CsNiHfS3 in P-1 by r2SCAN => electron effective mass at 31° from [111̄] 2.1 m_0, electron effective mass at 24° from [11̄1] 3.8 m_0, effective mass of electrons at an angle of 18° to the crystallographic b axis 18 m_0
CaIrO3 in Cmcm by r2SCAN => plasma energy 1.52 eV, root mean square (RMS) electron velocity on the Fermi surface 2.08 ×10⁵ m/s, resistivity–mean free path product (ρλ) 44.5 ×10⁻¹⁶ Ω m², min. plasma freq. 0.14 eV, maximum Drude plasma frequency 2.54 eV, product of resistivity and electron mean free path along the most favourable axis 16.0 ×10⁻¹⁶ Ω m²